Computed values

Q: What does r²SCAN give for Na$_{2}$Au$_{6}$In$_{5}$ (space group No. 200)?
A: The net moment is 0.00 μB per formula unit.

Q: What does r²SCAN give for FeIr$_{3}$ (space group No. 221)?
A: The net moment is 0.00 μB per formula unit.

Q: What does r²SCAN+rVV10 give for Rb$_{2}$AgAuBr$_{6}$ (space group No. 12)?
A: The net moment is 0.00 μB per formula unit.

Task: estimate the PW91 result for MnCo$_{2}$Pd$_{5}$ (space group No. 6) (remark: another spin order may be lower).
Answer: net moment 8.99 μB per formula unit

Q: What does HSE12s give for BaLaMn2S5 (space group P4/mmm) (remark: other calculations of this phase find no net moment)?
A: The net moment is 8.98 μB per formula unit.

Q: What does r²SCAN give for CuTiVO$_{6}$ (space group No. 4)?
A: The net moment is 0.00 μB per formula unit.

Q: What does optB86b-vdW give for MAX-phase V$_{2}$GeC?
A: The net moment is 0.00 μB per formula unit.

Q: What does GGA-PBE give for RbMn$_{4}$As$_{3}$ (space group No. 123)?
A: The net moment is 0.00 μB per formula unit.